Calculated properties

compound; symmetry; theory; result
MnNiIr2; P4/mmm, no. 123; r2SCAN; "resistivity times mean free path along worst axis 8.45 ×10⁻¹⁶ Ω m²; spin polarisation of current 31 %"
Y2AuS; Cmcm, no. 63; r2SCAN; resistivity times mean free path along worst axis 59.8 ×10⁻¹⁶ Ω m²
Ca2AgAu4Ge3; P-4m2, no. 115; r2SCAN; resistivity times mean free path along worst axis 21.5 ×10⁻¹⁶ Ω m²
Fe6CoSi; P4/mmm, no. 123; r2SCAN; "resistivity times mean free path along worst axis 11.8 ×10⁻¹⁶ Ω m²; spin polarisation of current 83 %"